Calculated properties

r2SCAN+rVV10 with HSE06 band edges gives a nitrogen-for-selenium substitution in monoclinic CsTeSe$_3$ (P2$_1$/c, #14) (4e (0.12, 0.6, 0.47), under optimal growth conditions for forming this defect) (remark: further charges may be stable) a formation energy in the +1 charge state with the Fermi level at the valence band maximum of 3.69 eV, a formation energy in the 0 charge state with the Fermi level at the valence band maximum of 3.47 eV and a formation energy in the -1 charge state with the Fermi level at the valence band maximum of 3.69 eV.
r2SCAN meta-GGA gives tetragonal Zr$_8$Pt$_3$Ag intermetallic (P4/mmm, #123) a computed band gap with SOC of 0.00 eV.